According to HSE06+SOC, mobile holes (h⁺) in monoclinic Ag2In2GeSe6 (Cc) has a highest power factor normalised by the relaxation time at 300 K with a Seebeck coefficient of magnitude no less than 100 microvolts per K of 7.0 ×10¹⁰ W/(m K² s). According to HSE06+SOC, mobile holes (h⁺) in tetragonal strontium hafnate (SrHfO3) (P4/mbm) has a maximum PF/τ at 300 K of 18 ×10¹⁰ W/(m K² s), a maximum PF/τ at 600 K of 48 ×10¹⁰ W/(m K² s) and a maximum PF/τ at 900 K of 69 ×10¹⁰ W/(m K² s). At the r²SCAN+SOC level, holes in Cu2MgSiTe3S (Cm) (remark: The undoped crystal's own electrons and holes change the coefficient by 10 μV/K or more up to 10¹⁸ per cm³ at 900 K, and the second set's often at heavier doping and lower temperature too. Those values hang on the gap, and on giving electrons and holes the same relaxation time. r2SCAN usually makes a gap too narrow. HSE06 gives these bands a gap of 1.62 eV) shows a maximum PF/τ at 300 K of 11 ×10¹⁰ W/(m K² s), a maximum PF/τ at 600 K of 37 ×10¹⁰ W/(m K² s) and a maximum PF/τ at 900 K of 59 ×10¹⁰ W/(m K² s). According to r²SCAN+SOC, negative charge carriers (e⁻) in orthorhombic CdZn4Te4Se (Imm2) has a maximum PF/τ at 300 K of 1.3 ×10¹⁰ W/(m K² s), a maximum PF/τ at 600 K of 4.5 ×10¹⁰ W/(m K² s) and a maximum PF/τ at 900 K of 12 ×10¹⁰ W/(m K² s). At the r²SCAN+SOC level, mobile holes (h⁺) in monoclinic aluminum phosphate (AlPO4) (P2_1) shows a maximum PF/τ at 300 K of 13 ×10¹⁰ W/(m K² s), a maximum PF/τ at 600 K of 25 ×10¹⁰ W/(m K² s) and a maximum PF/τ at 900 K of 28 ×10¹⁰ W/(m K² s). At the r²SCAN+SOC level, mobile holes (h⁺) in monoclinic CdZnTeSe (Cc) shows a highest power factor normalised by the relaxation time at 300 K with a Seebeck coefficient of magnitude no less than 100 microvolts per K of 5.6 ×10¹⁰ W/(m K² s). According to HSE, mobile holes (h⁺) in tetragonal ErBi2O4Br (P4/mmm) has a maximum PF/τ at 300 K of 12 ×10¹⁰ W/(m K² s), a maximum PF/τ at 600 K of 35 ×10¹⁰ W/(m K² s) and a maximum PF/τ at 900 K of 55 ×10¹⁰ W/(m K² s). At the HSE06+SOC level, electrons in ZrPN3 (C2/c) shows a maximum PF/τ at 300 K of 14 ×10¹⁰ W/(m K² s), a maximum PF/τ at 600 K of 28 ×10¹⁰ W/(m K² s) and a maximum PF/τ at 900 K of 36 ×10¹⁰ W/(m K² s). According to r²SCAN+SOC, mobile holes (h⁺) in rhombohedral SrZr(BO3)2 (R-3) has a maximum PF/τ at 300 K of 19 ×10¹⁰ W/(m K² s), a maximum PF/τ at 600 K of 25 ×10¹⁰ W/(m K² s) and a maximum PF/τ at 900 K of 24 ×10¹⁰ W/(m K² s). According to HSE06+SOC, negative charge carriers (e⁻) in tetragonal Ag6CrSiO8 (I4_1/amd) has a maximum PF/τ at 300 K of 3.1 ×10¹⁰ W/(m K² s), a maximum PF/τ at 600 K of 8.4 ×10¹⁰ W/(m K² s) and a maximum PF/τ at 900 K of 16 ×10¹⁰ W/(m K² s). At the r²SCAN+SOC level, holes in KLiSO4 (P31c) shows a maximum PF/τ at 300 K of 17 ×10¹⁰ W/(m K² s) and a maximum PF/τ at 900 K of 19 ×10¹⁰ W/(m K² s). At the HSE06+SOC level, negative charge carriers (e⁻) in monoclinic BYF (BaY2F8) (C2/m) shows a highest power factor normalised by the relaxation time at 300 K with a Seebeck coefficient of magnitude no less than 100 microvolts per K of 3.9 ×10¹⁰ W/(m K² s).